[DFT (r2SCAN)] YRu2B2C (I4/mmm): volume of the conventional unit cell = 148.0 Å³, number of formula units Z = 2
[DFT (PBE)] TmMnB4 (Pbam): cell volume V (Z = 4) = 224.2 Å³